Calculations on Ca3Bi2 in P-3m1 with PBEsol+D3(BJ) yield a conventional cell volume of 159.6 Å³ and a number of formula units Z of 1.
With r2SCAN+rVV10, we obtain for Cs3RbPtTe in P21/m a cell volume (12 atoms) of 512.0 Å³ and a volume per atom of 42.67 Å³.
With SevenNet-l3i5 (machine-learned potential), we obtain for BaRhCl6 in R-3m a conventional cell volume (hexagonal axes, Z = 3) of 646.2 Å³ and a volume per atom of 26.93 Å³.
Calculations on Ti5CuNi2 in P42/mmc with r2SCAN yield a volume of the conventional unit cell of 228.4 Å³ and a number of formula units Z of 2.
With rVV10, we obtain for WMoS4 in P-6m2 a conventional cell volume (6 atoms) of 111.4 Å³ and a volume per atom of 18.57 Å³.
With HSE06+D3(BJ), we obtain for Hf3Te2 in I4/mmm a cell volume (10 atoms) of 228.1 Å³.
With r2SCAN, we obtain for KV2HO2 in P-3m1 a unit cell volume of 59.28 Å³, a number of formula units Z of 1 and a volume per atom of 9.880 Å³.
Calculations on TaNiSi3 in P2/m with HSE06 yield a volume of the conventional unit cell of 140.4 Å³, a number of formula units Z of 2 and a volume per atom of 14.04 Å³.